{"formula": "La₂IrCu₃", "sg": "R3̄m, no. 166", "case": "(213̄1) facet", "xc": "r2SCAN", "surface formation energy [J m⁻²]": 0.9}
{"formula": "C₈H₈N₂S₂", "sg": "P2₁/c, no. 14", "xc": "r2SCAN+rVV10", "splitting of the top two valence bands [eV]": 0.00}
{"formula": "Y₂Cu₂Si₃", "sg": "Cmcm, no. 63", "xc": "r2SCAN", "Im ε_inter at ħω = 3 eV": 14, "Im ε_inter at ħω = 5 eV": 9.4}
{"formula": "Zr(PO₄)F", "sg": "C2/c, no. 15", "case": "temperature: 300 K", "xc": "r2SCAN", "100 × F_cubic/F_harmonic at classical thermal displacements": 14, "percent of heat-carrying phonon scattering due to four-phonon processes": 19, "wave-like tunneling share of κ_L in percent": 6}
{"formula": "Na₃LiPb₃O₈", "sg": "R3̄m, no. 166", "xc": "r2SCAN shifted to the HSE06 gap", "refractive index perpendicular to the c axis at 589 nm": 2.18, "n (E ∥ c, λ = 589 nm)": 2.03}
{"formula": "Li₃LuS₃", "sg": "R3̄, no. 148", "xc": "r2SCAN", "EFG tensor eigenvalue V_zz for Li [×10²¹ V/m²]": -0.039, "EFG asymmetry parameter η at the Li site": 0.54, "unsigned quadrupole coupling constant (QCC) of Li [MHz]": 0.038, "highest Li NQR frequency [MHz]": 0.020, "EFG tensor eigenvalue V_zz for Lu [×10²¹ V/m²]": -1.53, "EFG asymmetry parameter η at the Lu site": 0.00}
{"formula": "NbRh", "sg": "P2/m, no. 10", "xc": "r2SCAN", "a-axis length [Å]": 4.867, "cell parameter along the b axis [Å]": 2.839, "unit cell dimension c [Å]": 7.034, "density [g/cm3]": 10.37, "mean distance to the closest neighbouring atom [Å]": 2.739, "average distance between Rh and its 12 nearest neighbours [Å]": 2.809}
{"formula": "CuIn", "sg": "I4/m, no. 87", "case": "(100) facet, t_film = 14.1 Å", "xc": "r2SCAN+SOC", "density of states within about 0.2 eV of the Fermi energy [states/eV per atom]": 0.375}